Simulation summary

P63/mmc Zr2InN(0001) on P2/c LuTaO4(010) | r2SCAN+rVV10 (remark: this method failed a lab check: work of separation) | W_sep: 1.76 J m⁻²
film of rhombohedral Ni₃Se₂(011̄2) on orthorhombic Si₂CN₄(100) | r2SCAN+rVV10 (remark: this method failed a lab check: work of separation) | W_sep: 0.62 J m⁻²